When Eu2HI2F in P-4m2 is calculated with r2SCAN+rVV10, the Eu atomic magnetic moment μ(Eu) is 6.74 Bohr magnetons.
We ran HSE06 on Ta2Ir5RuSi4 in I4/mmm and found that its density of states N(E) averaged over approximately EF ± 0.4 eV is 0.253 states/eV per atom.
We ran r2SCAN + SOC on electrons in BaPdSi in P213 (remark: The undoped crystal's own electrons and holes change the coefficient by 10 μV/K or more up to 10²¹ per cm³ at 300 K, up to 10²¹ at 600 K and up to 10²¹ at 900 K, and the second set's often at heavier doping and lower temperature too. Those values, of which some even have their sign reversed, hang on the overlap, and on giving electrons and holes the same relaxation time. HSE06 gives these bands no gap) and found that its thermoelectric power at 600 K and a carrier density of 1e+18 cm⁻³ is 16 uV/K, its thermoelectric power at 600 K and a carrier density of 1e+19 cm⁻³ is 16 uV/K, its thermoelectric power at 600 K and a carrier density of 1e+20 cm⁻³ is 16 uV/K and its thermoelectric power at 600 K and a carrier density of 1e+21 cm⁻³ is 13 uV/K.
We ran HSE06 on CdAlSbSe in I212121 and found that its theoretical energy band gap is 1.35 eV.
We ran r2SCAN on Pt9Sn2Sb in P4/mmm and found that its incompressibility is 218 GPa.
When Sc2TaB6 in P6/mmm is calculated with r2SCAN, the volume-normalized absorption cross section of a small nanosphere in water (400–700 nm) is 13 μm²/μm³ and the volume-normalized absorption cross section of a small nanosphere in water (700–1350 nm) is 7.6 μm²/μm³.
We ran r2SCAN+rVV10 on K2H4TeO6 in C2/c and found that its VB1–VB2 splitting is 0.00 eV.
When celsian-type BaAl2Ge2O8 is calculated with r2SCAN, the electron DOS effective mass is 0.45 m0, the conduction-band effective DOS at 300 K is 7.6e+18 cm⁻³, the energy difference between the first and second conduction bands is 1.50 eV, the effective mass of holes is 13 m0, the mdh* is 19 m0 and the effective DOS Nv (T = 300 K) is 2.1e+21 cm⁻³.